Nb9Ni4Ge [No. 140] by r2SCAN → states at the Fermi level 0.93 per eV per atom
beta-trisilicon tetranitride, Au at an interstitial site by DD-RSH-CAM → zero phonon line (hole capture at charge 0) 4.16 eV, relaxation energy (hole capture at charge 0) 0.93 eV, mean phonon energy (hole capture at charge 0) 77 meV, lower bound on the Huang Rhys factor (hole capture at charge 0) 12.1, classical barrier to nonradiative capture (hole capture at charge 0) 2.83 eV, emission peak if radiative (hole capture at charge 0) 3.24 eV